With r2SCAN meta-GGA, we obtain for La2RhCu in P21/m a La-5d N(EF) per eV per La atom of 0.94, a La-4f N(EF) per eV per La atom of 0.083, a Rh-4d N(EF) per eV per Rh atom of 0.22 and a Cu-3d N(EF) per eV per Cu atom of 0.063.
Calculations on a film of Al(111) on Hf-terminated orthorhombic perovskite-type SrHfO₃(010) with r2SCAN+rVV10 (remark: this method failed its lab check) yield an interfacial cleavage energy of 1.11 J/m^2, an effective work of adhesion min(W_sep, 2γ_metal) of 1.11 J/m^2 and an angle of contact of 86 deg.
With r2SCAN with spin–orbit coupling, we obtain for hole carriers in CaLaAl₃O₇ in P2₁ (remark: The holes are so heavy that they may hop rather than move in bands, which the calculation assumes) a thermoelectric power (TEP) at 600 K with doping of 1e+18 per cubic centimetre of 793 μV K⁻¹, a thermoelectric power (TEP) at 600 K with doping of 1e+19 per cubic centimetre of 594 μV K⁻¹, a thermoelectric power (TEP) at 600 K with doping of 1e+20 per cubic centimetre of 396 μV K⁻¹ and a thermoelectric power (TEP) at 600 K with doping of 1e+21 per cubic centimetre of 202 μV K⁻¹.
With r2SCAN meta-GGA, we obtain for AgSn in Cmcm an E_f of 0.1 eV atom⁻¹.
Calculations on NdIrSi₃ in I4mm with PBEsol+SOC yield a net magnetic moment μ of 0.6 μB per atom.
With r2SCAN+rVV10, we obtain for RbKTeSe4 in Cm a me* of 0.48 m_e.
With r2SCAN+rVV10, we obtain for LiAl₅Se₈ in P-42m a Vzz at the Li nucleus of -0.077 ×10²¹ V/m², a lithium electric field gradient (EFG) asymmetry parameter of 0.00, a magnitude of the Li quadrupole coupling constant of 0.074 MHz and a highest ν_NQR(Li) of 0.037 MHz.
With r2SCAN+rVV10, we obtain for CsAcHgS₃ in P2₁/m an occupied Ac 5f band center relative to the valence band maximum of -1.95 eV, a S 3p orbital occupancy per atom of 4.9 and an occupied S 3p band center relative to the valence band maximum of -1.12 eV.
Calculations on SnZrSSe₃ in P2₁/m with PET-OMAD-S+D3(BJ) (machine-learned potential) yield a bulk modulus of 43 GPa.
Calculations on La₂ZnRuO₆ in R-3 with r2SCAN meta-GGA yield a net magnetic moment μ of 0.2 μB per atom.
With vdW-DF3-opt1, we obtain for Ag₄SiGeSeS₅ in Cm (remark: doubtful: it includes the strain energy of another functional's geometry) an E_f of -0.3 eV atom⁻¹.
With r2SCAN+rVV10 and r2SCAN, we obtain for stannite Cu₂ZnSiTe₄ in I-42m a largest longitudinal component of the piezoelectric stress tensor in any direction of 0.09 C m⁻², a maximum longitudinal piezoelectric strain constant of 1.1 pC/N, a largest shear piezoelectric modulus d of 2.6 pC/N, an unsigned hydrostatic piezo coefficient dh of 0.0 pC/N, a highest longitudinal piezoelectric coefficient g of 10.0 mV m/N and a max. thickness-mode k² of 0.1 %.
With HSE06 hybrid DFT, we obtain for the O vacancy (V_O) in MgHgO₂ in R-3m (remark: further charges may be stable) a (+/0) defect level above the top of the valence band of 1.41 eV and a (+/0) defect level below the bottom of the conduction band of 1.80 eV.
With GGA-PBEsol, we obtain for Ti2TaMoGeSi in Pm a DOS near EF (about ±0.4 eV) of 0.687 states/eV per atom.
Calculations on K2NiCl4 in I4/mmm with HSE06 hybrid DFT yield a theoretical electronic band gap of 4.0 eV.
Calculations on RbCdBrCl₂ in P4/mmm with r2SCAN+rVV10 shifted to the HSE06 gap yield a threshold energy for direct absorption of 1 per micrometer of 3.47 eV, a theoretical excess of the optical onset over the energy gap of 0.79 eV, a threshold energy for direct absorption of 10 per micrometer of 5.34 eV, a linear absorption coefficient (direct transitions, 589 nm) of 0.00 per μm and an ideal PCE at 0.5 μm absorber thickness (direct transitions only) of 1.0 %.
With r2SCAN meta-GGA, we obtain for Cs₂AgH₃ in C2/c an energy offset between the first and second valence bands of 0.01 eV.
With r2SCAN+rVV10, we obtain for Mg₂CdZnSe₄ in I-42m an E_f of -1.1 eV atom⁻¹.
With r2SCAN+U, we obtain for ZrVO4 in C2/m a me* of 9.00 m_e.
With HSE06 hybrid DFT, we obtain for iron tetrafluoride in Cmmm (-0.75% uniaxial strain along [100]) (remark: not the ground state) a theoretical electronic band gap of 2.7 eV.
Calculations on MgPd₈ in I4/mmm with PBEsol+DMFT at 600 K with a fixed double counting, paramagnetic yield an Eg (DMFT, paramagnetic) of 0.0 eV, an effective mass enhancement from dynamical mean-field theory of 1.15, a γ per formula unit (DMFT) of 27.5 mJ/(mol K²), a maximum instantaneous local moment along a single axis (DMFT) of 0.68 μB and a largest long-lived local moment along one axis in paramagnetic DMFT of 0.08 μB.
With r2SCAN meta-GGA, we obtain for Cs₂HgF₄ in I4/mmm a theoretical direct band gap with SOC of 3.87 eV.
With HSE06 hybrid DFT, we obtain for La₄HfAs₅(100) in I4 (18.8 Å film) (remark: doubtful: it includes the strain energy of another functional's geometry) a surface energy σ of 0.9 J/m^2.
Calculations on CaCd2P2 in P-3m1 with r2SCAN meta-GGA yield a single-crystal elastic constant C11 of 126 GPa, a single-crystal elastic constant C12 of 42.0 GPa, a single-crystal elastic constant C13 of 32.9 GPa, a single-crystal elastic constant C33 of 98.7 GPa, a single-crystal elastic constant C44 of 34.2 GPa and a single-crystal elastic constant C14 of -1.2 GPa.
Calculations on MnPtI₆ in P-31m with r2SCAN with spin–orbit coupling yield an I orbital magnetic moment (spin quantization axis along c) of -0.003 μB and a μ_orb of I (spins ∥ [1 −1 0]) of -0.001 μB.
Calculations on FePt₈Cu₂ in C2/m with r2SCAN meta-GGA yield a Fe-3d N(EF) per eV per Fe atom of 0.54, a Pt-5d N(EF) per eV per Pt atom of 0.84 and a Cu-3d N(EF) per eV per Cu atom of 0.24.
Calculations on BiAlO3 in I4/mcm with r2SCAN shifted to the HSE06 gap with spin–orbit coupling yield a n∞ of 2.61, a high-frequency dielectric constant of 6.82, an optical constant n at 589 nm of 2.88, a double refraction at long wavelengths of 0.020, a refractive-index anisotropy at 589 nm of 0.092 and a threshold energy for direct absorption of 1 per micrometer of 2.25 eV.
Calculations on Li₄MnHfO₆ in C2 with r2SCAN+U yield an avg. Bader charge (Li) of 0.90 e, an avg. Bader charge (Mn) of 1.96 e, an avg. Bader charge (Hf) of 2.64 e and an avg. Bader charge (O) of -1.37 e.
Calculations on n-type conduction in Cd₄BeS₅ in I-4 with HSE06 with spin–orbit coupling yield a max. power factor/τ (T = 300 K) of 1.8 ×10¹⁰ W/(m K² s), a max. power factor/τ (T = 600 K) of 5.0 ×10¹⁰ W/(m K² s) and a max. power factor/τ (T = 900 K) of 8.9 ×10¹⁰ W/(m K² s).
With r2SCAN meta-GGA, we obtain for Y₄MnN₅ in C2/m a ρ of 5.92 g/cm³ and an E_coh of 6.05 eV atom⁻¹.
Calculations on TiAl(110) [P4/mmm] on MgSiAs₂(101) [I-42d] with r2SCAN+rVV10 with HSE06 band edges (remark: this method failed a lab check: a barrier's change between two metals on one substrate) yield a Schottky barrier to the conduction band of 0.76 eV and a Schottky barrier to the valence band of 0.99 eV.
With DD-RSH-CAM, we obtain for the Ba vacancy (V_Ba) in Ba₃(BO₃)As in P6₃/mmc (site 4f at 1/3 2/3 0.6) (remark: further charges may be stable) a (−/2−) defect level above the top of the valence band of 0.66 eV and a (−/2−) defect level below the bottom of the conduction band of 2.21 eV.